DFT results

Q: What does OFR2 give for MnCo<sub>3</sub> [Pm-3m, #221]?
A: The magnetic moment is 6.62 μB per formula unit.

Q: What does r²SCAN give for Pt<sub>4</sub>NiHg [P4/mmm, #123] (remark: another spin order may be lower)?
A: The magnetic moment is 1.80 μB per formula unit.